r2SCAN+rVV10 run on K2NiSb2 (Cmcm) finished: electron density of states mass = 1.2 m_e, effective density of conduction states at 300 K = 3.4e+19 per cm³, distance to the next conduction band = 0.25 eV, hole mass = 3.2 m_e, hole density of states mass = 8.9 m_e, effective density of valence states at 300 K = 6.7e+20 per cm³
r2SCAN+U+rVV10 run on FeSO3·3H2O (P21/c) finished: electron density of states mass = 24 m_e, effective density of conduction states at 300 K = 3e+21 per cm³, distance to the next conduction band of its spin = 0.05 eV, hole density of states mass = 18 m_e, effective density of valence states at 300 K = 2e+21 per cm³, distance to the next valence band of its spin = 0.13 eV
r2SCAN+U run on Mg2MnMoO6 (P1) finished: electron density of states mass = 2.4 m_e, effective density of conduction states at 300 K = 9.4e+19 per cm³, distance to the next conduction band of its spin = 0.68 eV, distance to the conduction bottom of the other spin = 1.20 eV, hole mass = 1.6 m_e, hole density of states mass = 1.6 m_e
r2SCAN run on Tl2CdF8 (C2/m) finished: electron density of states mass = 0.45 m_e, effective density of conduction states at 300 K = 7.5e+18 per cm³, distance to the next conduction band = 2.88 eV, hole mass = 3.6 m_e, hole density of states mass = 7.3 m_e, effective density of valence states at 300 K = 5e+20 per cm³
r2SCAN run on Ca2C3 (Fdd2) finished: electron density of states mass = 1.5 m_e, effective density of conduction states at 300 K = 4.6e+19 per cm³, distance to the next conduction band = 0.00 eV, hole mass = 2.4 m_e, hole density of states mass = 7.4 m_e, effective density of valence states at 300 K = 5e+20 per cm³
r2SCAN+U run on Co3Fe(PO4)4 (Pm) finished: electron density of states mass = 10 m_e, effective density of conduction states at 300 K = 8.3e+20 per cm³, distance to the next conduction band of its spin = 0.05 eV, distance to the conduction bottom of the other spin = 0.05 eV, hole mass = 6.7 m_e, hole density of states mass = 8.8 m_e
r2SCAN+U run on CaV2O4 (Fddd) finished: electron density of states mass = 4.3 m_e, effective density of conduction states at 300 K = 2.2e+20 per cm³, distance to the next conduction band of its spin = 0.13 eV, hole mass = 9.4 m_e, hole density of states mass = 7.8 m_e, effective density of valence states at 300 K = 5.5e+20 per cm³
r2SCAN+rVV10 run on SiAsCl (R3m) finished: electron density of states mass = 1.7 m_e, effective density of conduction states at 300 K = 5.4e+19 per cm³, distance to the next conduction band = 0.46 eV, hole mass = 0.52 m_e, hole density of states mass = 1.8 m_e, effective density of valence states at 300 K = 6.3e+19 per cm³
r2SCAN run on K2Na3P3O10 (C2/c) finished: electron density of states mass = 0.56 m_e, effective density of conduction states at 300 K = 1.1e+19 per cm³, distance to the next conduction band = 0.22 eV, hole mass = 3.2 m_e, hole density of states mass = 4.5 m_e, effective density of valence states at 300 K = 2.4e+20 per cm³
r2SCAN+U run on K2NiP2O6 (R-3m) finished: electron density of states mass = 26 m_e, effective density of conduction states at 300 K = 3.3e+21 per cm³, distance to the next conduction band of its spin = 0.00 eV, hole mass = 2.4 m_e, hole density of states mass = 9.5 m_e, effective density of valence states at 300 K = 7.3e+20 per cm³
r2SCAN run on BaAgB3S6 (Cc) finished: electron density of states mass = 6.1 m_e, effective density of conduction states at 300 K = 3.8e+20 per cm³, distance to the next conduction band = 0.00 eV, hole mass = 2.2 m_e, hole density of states mass = 3.0 m_e, effective density of valence states at 300 K = 1.3e+20 per cm³
r2SCAN+U run on MnVO4 (Imma) finished: electron density of states mass = 3.9 m_e, effective density of conduction states at 300 K = 1.9e+20 per cm³, distance to the next conduction band of its spin = 0.19 eV, hole mass = 4.8 m_e, hole density of states mass = 9.8 m_e, effective density of valence states at 300 K = 7.7e+20 per cm³